Calculated properties

lithium tin selenide LiSn4Se8 (#166), (0001) surface; DFT (r2SCAN); surface energy per unit area: 0.1 J/m²
Co3Ga2Al2 (R-3m), (10-11) surface, 10.2 Å film; BEEF-vdW (remark: doubtful: it includes the strain energy of another functional's geometry); surface energy per unit area: 1.9 J/m²
strontianite (SrCO3), (101) surface; DFT (r2SCAN); surface energy per unit area: 0.5 J/m²
plutonium iridium silicide PuIr2Si2 (#129), (100) surface, top layer PuIr2Si2, then PuIr2Si2; DFT (r2SCAN); surface energy per unit area: 1.8 J/m²
In3AlCl6 (Cmc21), (310) surface; r²SCAN+rVV10; surface energy per unit area: 0.1 J/m²
CaZnSbH (#160), (11-20) surface, t_film = 8.6 Å; SevenNet-l3i5+D3(BJ) (machine-learned potential); surface energy per unit area: 0.7 J/m²
Nb-Re compound Nb4Re (#166), (02-21) surface; DFT (r2SCAN); surface energy per unit area: 2.9 J/m²
ZrFe6Ge4 (R-3m), (10-11) surface, ending in half a plane of Zr over Fe; DFT (r2SCAN); surface energy per unit area: 1.6 J/m²
hafnium palladium indium antimonide Hf2Pd2InSb (#122), (100) surface, top layer a half layer of Pd, then Hf2InSb; DFT (r2SCAN); surface energy per unit area: 1.7 J/m²
Sc3Ru2Ir (P-3m1), (10-10) surface, 11.7 Å film; HSEsol (remark: doubtful: it includes the strain energy of another functional's geometry); surface energy per unit area: 2.5 J/m²
aluminum vanadium sulfide AlVS4 (#23), (100) surface; r²SCAN+rVV10; surface energy per unit area: 0.1 J/m²
Ni2SiO4 spinel, (100) surface; r²SCAN+U (remark: may be polar); surface energy per unit area: 2.4 J/m²
CuBe2GaS4 (I-42m), (102) surface; DFT (r2SCAN); surface energy per unit area: 0.6 J/m²
Sc-Hf-Ta-Ru compound Sc2HfTaRu4 (#166), (11-20) surface; DFT (r2SCAN); surface energy per unit area: 2.5 J/m²
KCuTiSe2S (Cmcm), (130) surface; DFT (r2SCAN); surface energy per unit area: 0.3 J/m²
scandium molybdenum oxide Sc2MoO6 (#150), (11-21) surface; r²SCAN+rVV10; surface energy per unit area: 1.1 J/m²
rubidium gold sulfide RbAuS3 (#15), (010) surface; r²SCAN+rVV10; surface energy per unit area: 0.2 J/m²
V-Ir-Ni compound VIr8Ni2 (#12), (100) surface, t_film = 19.5 Å; vdW-DF2 (remark: doubtful: it includes the strain energy of another functional's geometry); surface energy per unit area: 2.3 J/m²
SiNH (#160), (01-18) surface; r²SCAN+rVV10 (remark: perhaps lowered by a distortion); surface energy per unit area: 1.4 J/m²
MnP-type RhSb, (001) surface, t_film = 15.8 Å; hybrid DFT (HSE06) (remark: doubtful: it includes the strain energy of another functional's geometry); surface energy per unit area: 1.1 J/m²
PtTeI2 (#11), (11-1) surface; r²SCAN+rVV10; surface energy per unit area: 0.2 J/m²
lanthanum gold antimonide LaAuSb2 (#129), (100) surface, top layer LaAuSb2, then LaAuSb2; r²SCAN+rVV10; surface energy per unit area: 1.0 J/m²
scandium niobium tin carbide Sc2Nb2SnC3 (#194), (10-12) surface; DFT (PBEsol); surface energy per unit area: 2.0 J/m²
TiV2C2 (R-3m), (01-18) surface; DFT (r2SCAN); surface energy per unit area: 2.5 J/m²